Calculated properties

Within r2SCAN+rVV10, As2 O1 Sr4 (I4/mmm) is found to have an average Bader volume per Sr atom of 19.9 Å3, an average Bader volume per As atom of 47.2 Å3 and an average Bader volume per O atom of 15.8 Å3. Li2Zn2PdO4 (Immm) (temperature: 300) was studied in Boltzmann equation in PET-MAD, on a structure that the potential relaxed and DFT didn't, where its fractional contribution of the wave-like channel to κ$_{ph}$ at T = 300 K from the BTE using a machine-learning potential (MLP) equals 1.55 %, its fractional four-phonon scattering rate Γ$_{4}$/Γ$_{tot}$ of heat-carrying phonons at 300 K from the Boltzmann transport equation (BTE) using an ML interatomic potential equals 6.9 %, its phonon mean free path at which the normalized cumulative κ$_{L}$ reaches 0.5 (BTE with an MLFF, T = 300 K) equals 33.6 nm, its lattice thermal conductivity κ$_{a}$ at 300 K (Boltzmann transport, ML potential) equals 29.11 W/mK, its MLIP-based phonon thermal conductivity in the b direction at 300 K from Boltzmann transport theory equals 12.15 W/mK and its c-axis κ$_{lat}$ at 300 K from Boltzmann transport with a machine-learned force field equals 9.17 W/mK. Within r2SCAN with HSE06 band edges, Be$_{Zn}$ in As4 Be1 Ge2 Zn1 (I-4) (in the growth that favours it most) is found to have an energy of defect formation with the Fermi level at the gap centre of 0.00 eV. the 2D heterostructure WS$_{2}$/Mo$_{0.25}$W$_{0.75}$Te$_{2}$ was studied in r2SCAN+rVV10, where its E$_{b}$ equals 17.6 meV/Å², its van der Waals gap equals 3.66 Å and its interface dipole Δ equals 0.0590 eV. Sn4 Zn1 (I4/mmm) was studied in r2SCAN meta-GGA, where its shear modulus G equals 9.6 GPa, its E equals 27.0 GPa, its Poisson's ratio (μ) equals 0.41, its D$_{calc}$ equals 6.76 g/cc, its bulk modulus B equals 52.5 GPa and its elastic anisotropy (universal index) equals 5.4. Hf1 Os3 Re1 Sc2 W1 (R3m) was studied in r2SCAN meta-GGA, where its V/N equals 16.2 Å³/atom. Within r2SCAN+rVV10, Ag2 Ba1 S1 Se1 (I4cm) is found to have a main component V$_{zz}$ of the EFG tensor at Ag of 15.2 ×10²¹ V/m², a η of the EFG at Ag of 0.29, a main component V$_{zz}$ of the EFG tensor at Ba of -1.00 ×10²¹ V/m², a η of the EFG at Ba of 0.00, a magnitude of the Ba quadrupole coupling constant of 5.71 MHz and a position of the highest-frequency peak in the barium NQR spectrum of 2.86 MHz. P1 Pd6 Zn2 (P-62m) was studied in r2SCAN meta-GGA, where its main component V$_{zz}$ of the EFG tensor at Zn equals 2.84 ×10²¹ V/m², its η of the EFG at Zn equals 0.00, its magnitude of the Zn quadrupole coupling constant equals 8.38 MHz, its position of the highest-frequency peak in the zinc NQR spectrum equals 2.52 MHz, its main component V$_{zz}$ of the EFG tensor at P equals -1.06 ×10²¹ V/m² and its η of the EFG at P equals 0.00. Within r2SCAN+rVV10, Ge1 K1 Nd1 S4 (P2$_{1}$) is found to have a density-of-states mass of conduction electrons of 2.3 m_0, a N$_{C}$ (300 K) of 8.9e+19 per cm³, a ΔE to next CB of 0.37 eV, a hole effective mass m$_{h}$* of 0.87 m_0, a m*$_{DOS}$,h of 2.2 m_0 and a N$_{v}$ at 300 K of 8.1e+19 per cm³. Within r2SCAN+rVV10, Ti$_{2}$AlN(0001) (P6$_{3}$/mmc)/BaCu$_{2}$O$_{2}$(100) (I4$_{1}$/amd) (remark: this method failed a lab check: work of separation) is found to have a work of separation W$_{sep}$ of 3.01 J/m². Within r2SCAN+U, Fr2KMn2F7 (I4/mmm) is found to have a main component V$_{zz}$ of the EFG tensor at Mn of -2.29 ×10²¹ V/m², a η of the EFG at Mn of 0.00, a magnitude of the Mn quadrupole coupling constant of 18.2 MHz and a position of the highest-frequency peak in the manganese NQR spectrum of 5.47 MHz. Within r2SCAN+rVV10 with HSE06 band edges, Ni$_{3}$Sn$_{4}$(20-1) (C2/m)/LaOS(111) (Cmce) (remark: this method failed a lab check: a barrier's change between two metals on one substrate) is found to have an electron barrier height of 1.70 eV and a hole barrier height of 0.81 eV. Within r2SCAN+rVV10, the 2D heterostructure SrFI/BiClTe is found to have an E$_{b}$ of 9.38 meV/Å², a van der Waals gap of 3.86 Å and an interface dipole Δ of -0.0683 eV. RuSb$_{2}$(101) (Pnnm)/BaSnO$_{3}$(100) (Pm-3m) was studied in r2SCAN+rVV10 with HSE06 band edges, where its E$_{v}$(RuSb$_{2}$) - E$_{v}$(BaSnO$_{3}$) equals 2.81 eV and its E$_{c}$(RuSb$_{2}$) - E$_{c}$(BaSnO$_{3}$) equals 0.747 eV. Hg2 S8 Sn3 (C2/m) was studied in r2SCAN+rVV10 shifted to the HSE06 gap, where its refractive index n (λ → ∞) equals 2.76, its clamped-ion dielectric permittivity ε(∞) equals 7.64, its refractive index at 589 nm equals 3.09, its static electronic birefringence equals 0.231, its optical anisotropy Δn (589 nm) equals 0.296 and its threshold energy for direct absorption of 1 per micrometer equals 1.85 eV. Within r2SCAN meta-GGA, a neutral Cd vacancy in HgCd5O6 (C2/m) (site 2d at 0 0.5 0.5, Cd-rich) is found to have an E$_{f}$ (unrelaxed) of 5.26 eV. N$_{O}$ in kyanite-type Al$_{2}$GeO$_{5}$ (site 2i at 0.25 0.51 0.73) was studied in r2SCAN with HSE06 band edges (remark: further charges may be stable), where its no. of unpaired e⁻ (charge 0) equals 1 and its no. of unpaired e⁻ (charge -1) equals 0.00. O12 Rh1 Sr4 Ti3 (C2/m) was studied in r2SCAN meta-GGA, where its resistivity–mean free path product along the worst axis equals 94.4 ×10⁻¹⁶ Ω m² and its transport spin polarization equals -100 %. FeRh4CuIn2 (P4/mmm) was studied in r2SCAN meta-GGA, where its spectral reflectance R(λ) at 450 nm equals 57 %, its spectral reflectance R(λ) at 550 nm equals 59 %, its spectral reflectance R(λ) at 633 nm equals 59 % and its spectral reflectance R(λ) at 650 nm equals 59 %. Mn1 Ru1 Ta1 Ti1 (P4mm) was studied in r2SCAN meta-GGA, where its volume-normalised absorption cross-section of a small spherical particle in water over 400–700 nm equals 6.8 μm²/μm³ and its volume-normalised absorption cross-section of a small spherical particle in water over 700–1350 nm equals 2.6 μm²/μm³. Within EV93, I2 Yb1 (Pnnm) (+1.8% shear strain between [001] and [100]) is found to have a strong-absorption onset (α = 10 μm⁻¹) of 5.050 eV, a reflectance R at λ = 589 nm of 11.29 %, a refractive index at 589 nm of 2.012, a k (589 nm) of 0.000, a refractive index at 193 nm of 2.392 and a k (193 nm) of 1.607. Within r2SCAN meta-GGA, O8 Ru3 Ti1 (Immm) is found to have a D(E$_{F}$) of 0.21 per eV per atom. Co(0001) bonded to LiCl(001) was studied in r2SCAN+rVV10 (remark: this method failed a lab check: a work of adhesion's change between two substrates), where its work of separation W$_{sep}$ equals 0.440 J/m², its effective work of adhesion min(W$_{sep}$, 2γ_metal) equals 0.441 J/m² and its Young's contact angle equals 146 degrees. BaMg4Ga (Pmma) was studied in r2SCAN meta-GGA, where its elastic modulus c$_{11}$ equals 46.6 GPa, its elastic modulus c$_{12}$ equals 25.8 GPa, its elastic modulus c$_{13}$ equals 16.4 GPa, its elastic modulus c$_{22}$ equals 66.2 GPa, its elastic modulus c$_{23}$ equals 17.0 GPa and its elastic modulus c$_{33}$ equals 44.7 GPa.